DFT results

Ga<sub>4</sub>Pt<sub>3</sub>MgSr<sub>2</sub> [P-4m2]
functional: r2SCAN
states at the Fermi level per eV per atom of its element (Sr 4d): 0.56
states at the Fermi level per eV per atom of its element (Pt 5d): 0.31
states at the Fermi level per eV per atom of its element (Ga 4s): 0.054
states at the Fermi level per eV per atom of its element (Ga 4p): 0.66

barylite-1O (Be<sub>2</sub>BaSi<sub>2</sub>O<sub>7</sub>), Si<sub>Be</sub> center, under the most favorable growth conditions for the defect
functional: r²SCAN with HSE06 band edges
remark: further charges may be stable
formation energy with Fermi level in mid gap: 0.44 eV

La2SnAs [Cmcm]
functional: r2SCAN
density: 6.26 g/cm³
energy above competing phases: 19 meV/atom
cohesive energy: 4.86 eV/atom
states at Fermi level: 0.52 per eV per atom

Nb<sub>7</sub>Ge [P4/mmm]
functional: r2SCAN
density: 8.43 g/cm³
energy above competing phases: 184 meV/atom
cohesive energy: 6.12 eV/atom
states at Fermi level: 0.87 per eV per atom